DFT results

Formula  Space group  System  Theory  Remark  Result
Hg$_3$CdTe$_4$  P$\bar{4}$3m, No. 215  F interstitial defect (F$_{i}$)  r²SCAN+rVV10, against HSE06's band edges  -  defect's donor level, below the conduction-band bottom 0.24 eV; defect's acceptor level, above the valence-band top 0.09 eV; defect's deepest level, from the nearer band edge 0.09 eV
ZrSn$_2$O$_6$  P$\bar{3}$1m, No. 162  H interstitial defect (H$_{i}$)  r²SCAN, against HSE06's band edges  -  defect's donor level, below the conduction-band bottom 0.47 eV; defect's acceptor level, above the valence-band top 4.74 eV; defect's deepest level, from the nearer band edge 0.47 eV; formation energy of interstitial H⁺ at the valence-band top, from H2 gas -2.68 eV
hexagonal cadmium telluride  P6$_3$mc, No. 186  Zn interstitial defect (Zn$_{i}$)  r²SCAN, against HSE06's band edges  -  defect's donor level, below the conduction-band bottom 0.57 eV; defect's deepest level, from the nearer band edge 0.57 eV
CdBe4Te5  I-4m2  In on Cd's site  r²SCAN+rVV10, against HSE06's band edges  -  defect's donor level, below the conduction-band bottom 0.86 eV; defect's acceptor level, above the valence-band top 1.71 eV; defect's deepest level, from the nearer band edge 0.86 eV
bismuth tantalate (BiTaO$_4$)  Pnna, No. 52  Fe interstitial defect (Fe$_{i}$)  r²SCAN, against HSE06's band edges  -  defect's donor level, below the conduction-band bottom 0.92 eV; defect's acceptor level, above the valence-band top 3.64 eV; defect's deepest level, from the nearer band edge 2.04 eV
LiNbO3-type zinc metastannate  -  Zn self-interstitial (Zn$_{i}$)  a hydrogen-like model (on r²SCAN's band mass)  a hydrogen-like estimate  defect's donor level, below the conduction-band bottom 0.01 eV; defect's deepest level, from the nearer band edge 0.05 eV
zircon scandium vanadate  -  substitutional Ti impurity at the vanadium site (Ti$_{V}$)  r²SCAN, against HSE06's band edges  -  defect's donor level, below the conduction-band bottom 2.94 eV; defect's acceptor level, above the valence-band top 1.22 eV; defect's deepest level, from the nearer band edge 1.22 eV; peak of the defect's emission 2.53 eV; defect's classical barrier to capture 2.02 eV
Cu$_2$Al$_2$TeS$_3$  C2, No. 5  Cd interstitial defect (Cd$_{i}$)  r²SCAN, against HSE06's band edges  -  defect's donor level, below the conduction-band bottom 1.15 eV; defect's deepest level, from the nearer band edge 1.15 eV